compound & symmetry & case & theory & result & measured \\
\hline
K2Li4SbAs & Pmm2 & - & DFT (r2SCAN) & electric field gradient V_zz at Sb 9.33 ×10²¹ V/m²; electric field gradient asymmetry η at the antimony nucleus 0.88; Sb quadrupolar coupling constant C_Q (absolute value) 123 MHz; highest Sb NQR frequency 33.1 MHz; electric field gradient V_zz at As 4.85 ×10²¹ V/m²; electric field gradient asymmetry η at the arsenic nucleus 0.02 & - \\
monoclinic Cd2 S1 Te3 Zn2 & #6 & In on the Zn site (In_{Zn}) (next to 4 Te), 1/8 substitution & DFT (r2SCAN) & calculated maximum bandgap in the neighbourhood of the Fermi energy 1.114 eV; calculated energy gap between occupied and unoccupied states 0.000 eV & - \\
hexagonal Se2 Sn1 Ta1 & #187 & - & DFT (r2SCAN) & wavenumber of the lowest-lying optical phonon at the Brillouin zone centre (negative if imaginary) 32.03 cm⁻¹ & - \\
antifluorite Rb2S & Fm-3m & - & optB88-vdW & ΔH_f -1.2 eV per atom & formation enthalpy = -348.3 kJ/mol (298 K) \\